YCo2Si2 (space group I4/mmm) by r²SCAN → average QTAIM charge of Y 1.72 e, average QTAIM charge of Co -0.65 e, average QTAIM charge of Si -0.21 e
Mn4Co5Ni (space group P4/mmm), neutral vacancy on the Ni sublattice, periodic cell with 40 atoms by PBEsol → D(E) averaged from about 0.4 eV below to about 0.4 eV above E_F 1.188 states/eV per atom, spin polarization P close to the Fermi level 29.57 %, total magnetization of the cell 66.63 Bohr magnetons, maximum atom-resolved spin moment 2.769 Bohr magnetons
ZrWMo (211) surface (space group Imma) by r²SCAN → surface formation energy 2.92 J/m²
C18H14N2O4 (space group P-1) by r2SCAN+rVV10 → effective hole mass 4° away from the [111] direction 2.7 mₑ, hole eff. mass (21° from a) 12 mₑ, effective hole mass 18° away from the [01−1] direction 26 mₑ